| Compound | Symmetry | Functional | Result |
|---|---|---|---|
| Rb2InMoF6 | No. 225 | r²SCAN+U | energy above hull 78 meV/atom; density 4.19 g/cm³ |
| dicobalt trisulfate | No. 167 | r²SCAN+U | energy above hull 42 meV/atom; density 3.09 g/cm³ |
| C6H6Cl2CuN4 | No. 4 | r²SCAN+rVV10 | energy above hull 180 meV/atom; cohesive energy 4.73 eV/atom; density 2.13 g/cm³ |
| Mn2O3F | No. 63 | r²SCAN+U | energy above hull 41 meV/atom; density 4.90 g/cm³ |